First-principles data

strontium uranium plutonium nitride (Sr2UPuN4) (P2/m) by DFT-r2SCAN → magnetisation 0.53 T, spin polarisation at Fermi level 89 %
strontium magnesium rhenium oxide (Sr4MgRe2O12) (R-3m), holes in the valence band by HSE06 + SOC → Seebeck coefficient at 600 K (doping 1e+18 per cm³) 821 μV/K, Seebeck coefficient at 600 K (doping 1e+19 per cm³) 623 μV/K, Seebeck coefficient at 600 K (doping 1e+20 per cm³) 425 μV/K, Seebeck coefficient at 600 K (doping 1e+21 per cm³) 227 μV/K
CaAl2O4 (P21/m) by DFT-r2SCAN → lattice thermal conductivity along a at 600 K by the Boltzmann equation in r2SCAN 10.79 W/(m K), lattice thermal conductivity along b at 600 K by the Boltzmann equation in r2SCAN 7.76 W/(m K), lattice thermal conductivity along c at 600 K by the Boltzmann equation in r2SCAN 5.82 W/(m K), free path beyond which half of the heat is carried at 600 K by the Boltzmann equation in r2SCAN 14.3 nm, mean lattice thermal conductivity with one isotope of each element at 600 K by the Boltzmann equation in r2SCAN 8.09 W/(m K), share of the heat-carrying phonons' scattering that is by four-phonon collisions at 600 K by the Boltzmann equation in r2SCAN 7.4 %
Sr3GeSe4 (Pmn21) by r²SCAN+rVV10 → energy above hull 49 meV/atom, cohesive energy 4.40 eV/atom, density 4.60 g/cm³
lutetium copper oxide (LuCuO2) (R-3m), holes in the valence band by HSE06 + SOC → Seebeck coefficient at 600 K (doping 1e+18 per cm³) 840 μV/K, Seebeck coefficient at 600 K (doping 1e+19 per cm³) 641 μV/K, Seebeck coefficient at 600 K (doping 1e+20 per cm³) 443 μV/K, Seebeck coefficient at 600 K (doping 1e+21 per cm³) 246 μV/K
lanthanum tantalum oxide (La3TaO7) (P-1) by DFT-r2SCAN → elastic constant (C24) 4.6 GPa, elastic constant (C25) -7.4 GPa, elastic constant (C26) 10.4 GPa, elastic constant (C34) 21.4 GPa, elastic constant (C35) 0.9 GPa, elastic constant (C36) 1.0 GPa
CsIn2Bi2 (I4/mmm) by r²SCAN+rVV10 → reflectance (450 nm) 45 %, reflectance (550 nm) 45 %, reflectance (633 nm) 45 %, reflectance (650 nm) 45 %
Mo3B2 glass by DFT-r2SCAN (remark: a learned potential made the glass) → density 8.61 g/cm³